{"compound": "trigonal AuAsTeO6", "space_group": "P-31c", "method": "r2SCAN+SOC", "remark": "The undoped crystal's own electrons and holes change the coefficient by 10 μV/K or more up to 10²¹ per cm³ at 300 K, up to 10²¹ at 600 K and up to 10²¹ at 900 K, and the second set's often at heavier doping and lower temperature too. Those values, of which some even have their sign reversed, hang on the overlap, and on giving electrons and holes the same relaxation time. r2SCAN can close a real gap", "σaa/τ at zero doping and T = 300 K [×10¹⁸ per Ω m s]": 26, "σaa/τ at zero doping and T = 600 K [×10¹⁸ per Ω m s]": 32, "σaa/τ at zero doping and T = 900 K [×10¹⁸ per Ω m s]": 37, "ratio of c-axis electrical conductivity to relaxation time at 300 K without doping [×10¹⁸ per Ω m s]": 25, "ratio of c-axis electrical conductivity to relaxation time at 600 K without doping [×10¹⁸ per Ω m s]": 29, "ratio of c-axis electrical conductivity to relaxation time at 900 K without doping [×10¹⁸ per Ω m s]": 33}
{"compound": "monoclinic TiFe2Pt8", "space_group": "C2/m", "method": "DFT-r2SCAN", "C11 [GPa]": 354, "C12 [GPa]": 203, "C13 [GPa]": 150, "C22 [GPa]": 314, "C23 [GPa]": 198, "C33 [GPa]": 360}
{"compound": "monoclinic In2Si2O7", "space_group": "C2/m", "system": "uniaxial strain ∥ [001]: +2%, transverse dimensions constant", "method": "PET-MAD-S 1.6 (machine-learned potential)", "lowest zone-center optical phonon frequency (negative if imaginary) [1/cm]": 106.5}
{"compound": "cubic Mg2C", "space_group": "Fm-3m", "system": "C self-interstitial", "method": "DD-RSH-CAM", "(+/2+) level relative to the valence band maximum [eV]": 1.03, "(+/2+) level's depth below the conduction band minimum [eV]": 0.52}
{"compound": "triclinic C14H6Br2O2", "space_group": "P-1", "method": "DFT-r2SCAN", "r2SCAN band gap without spin-orbit coupling [eV]": 1.44}
{"compound": "orthorhombic Y6MgNi2", "space_group": "Immm", "method": "DFT-r2SCAN", "real part of the relative permittivity at 633 nm": -4.3, "ε2 at 633 nm": 16}
{"compound": "monoclinic MnGa4O8", "space_group": "C2/m", "method": "DFT-HSE06", "theoretical Eg^dir [eV]": 3.54}
{"compound": "orthorhombic ordered Li0.5Na0.5TaO3", "space_group": "Amm2", "method": "MACE-MPA-0 (machine-learned potential)", "mean atomic volume [Å3/atom]": 13}
{"compound": "orthorhombic Mg6Pt2Au", "space_group": "Immm", "method": "DFT-r2SCAN", "PDOS(EF) of platinum 5d orbitals per eV per atom of Pt": 0.10, "PDOS(EF) of gold 5d orbitals per eV per atom of Au": 0.029}
{"compound": "orthorhombic HfTa2Ru3", "space_group": "Cmmm", "method": "DFT-r2SCAN", "density of states at the Fermi energy including spin-orbit interaction [per eV per atom]": 0.81, "cohesive energy with SOC [eV atom⁻¹]": 7.07}
{"compound": "trigonal TiMoTe3F", "space_group": "P3m1", "method": "r2SCAN+rVV10 and HSE06", "remark": "signs depend on the cell's orientation", "piezoelectric polarisation per unit strain, e15 [C/m2]": -0.16, "piezoelectric polarisation per unit strain, e22 [C/m2]": 0.03, "piezoelectric polarisation per unit strain, e31 [C/m2]": 0.11, "piezoelectric polarisation per unit strain, e33 [C/m2]": -0.36}
{"compound": "tetragonal ordered Mg0.5Zn0.5La", "space_group": "P4/mmm", "method": "DFT-r2SCAN", "ρλ figure of merit for basal-plane transport [10⁻¹⁶ Ω m²]": 21.39, "ρλ along the c-axis [10⁻¹⁶ Ω m²]": 13.97}
{"compound": "rhombohedral La4Zn2Al", "space_group": "R-3m", "method": "SG4", "density of states within about 0.2 eV of the Fermi energy [states/eV per atom]": 0.998}
{"compound": "cubic Ca4Mg4Fe3H22", "space_group": "P-43m", "system": "electrons", "method": "r2SCAN+SOC", "S (300 K, doping 1e+18 cm⁻³) [μV K⁻¹]": -485, "S (300 K, doping 1e+19 cm⁻³) [μV K⁻¹]": -290, "S (300 K, doping 1e+20 cm⁻³) [μV K⁻¹]": -119, "S (300 K, doping 1e+21 cm⁻³) [μV K⁻¹]": -57}
{"compound": "tetragonal Ti3Ru2Cu", "space_group": "P4/mmm", "system": "uniaxial strain ε = +2.4% along [001]", "method": "DFT-r2SCAN", "density of states within about 0.2 eV of the Fermi energy [states/eV per atom]": 0.646, "strain energy [meV/atom]": 4.151, "applied uniaxial stress (σ > 0 for tension) [GPa]": 4.218}
{"compound": "hexagonal Y3BeBS7", "space_group": "P63", "method": "DFT-r2SCAN", "magnetic moment per atom [μ_B/atom]": 0.0}
{"compound": "monoclinic Ca2Pd2In (001)", "space_group": "C2/c", "system": "outermost layer a half-occupied layer of In, subsurface Ca", "method": "DFT-r2SCAN", "surface energy σ [J/m^2]": 1.0}
{"compound": "alpha-LiUO2(AsO4)", "space_group": "P-1", "method": "DFT-r2SCAN", "C44 [GPa]": 25.6, "C55 [GPa]": 43.9, "C66 [GPa]": 19.4, "C14 [GPa]": -6.6, "C15 [GPa]": 4.9, "C16 [GPa]": 3.7}
{"compound": "AgInSeS", "space_group": "Cc", "system": "Sr on Ag's site, in the growth that favours it most", "method": "r2SCAN+rVV10 with HSE06 band edges", "formation energy (charge +1, Fermi level at VBM) [eV]": 0.45, "formation energy (charge 0, Fermi level at VBM) [eV]": 1.65}
{"compound": "hexagonal ZrS", "space_group": "P63/mmc", "method": "DFT-r2SCAN", "electric field gradient Vzz at Zr [×10²¹ V/m²]": -1.67, "asymmetry parameter of the electric field gradient at Zr": 0.00, "magnitude of the Zr quadrupole coupling constant [MHz]": 7.11, "highest-frequency Zr NQR line [MHz]": 2.13, "electric field gradient Vzz at S [×10²¹ V/m²]": 3.16, "asymmetry parameter of the electric field gradient at S": 0.00}
{"compound": "tetragonal TiPtAg", "space_group": "I4mm", "method": "DFT-PBEsol", "density of states within about 0.2 eV of the Fermi energy [states/eV per atom]": 0.523, "average band velocity magnitude at EF [10⁵ m/s]": 3.430}
{"compound": "tetragonal SrTiNiP2", "space_group": "I-4m2", "method": "DFT-r2SCAN", "electric field gradient Vzz at P [×10²¹ V/m²]": 3.92, "asymmetry parameter of the electric field gradient at P": 0.96}
{"compound": "monoclinic TlCeW2O8", "space_group": "C2/c", "method": "r2SCAN+U", "occupation n_6s per Tl atom": 1.9, "occupied Tl 6s band center relative to the valence band maximum [eV]": -4.80, "occupation n_6p per Tl atom": 0.4, "occupied Tl 6p band center relative to the valence band maximum [eV]": -5.35, "occupation n_5d per Ce atom": 1.1, "occupied Ce 5d band center relative to the valence band maximum [eV]": -5.51}
{"compound": "Y6TeS12", "space_group": "R-3", "method": "DFT-r2SCAN", "avg. Im ε_inter for λ from 800 to 2500 nm": 5.4}